Simulation summary

At the r2SCAN+D3 level, rock-salt EuO shows a magnetic moment of 6.97 μB/formula unit. At the r2SCAN+rVV10 level, Ga$_{31}$MnSb$_{24}$As$_8$ in #8 shows a net moment of 4.17 μB/formula unit.